First-principles data

With r2SCAN, we obtain for YBiCu2O2S2 (space group No. 99) a largest Pockels coefficient of 14.1 pm/V, a largest n3r of 334 pm/V and a largest n3r over the permittivity along the field of 8.16 pm/V.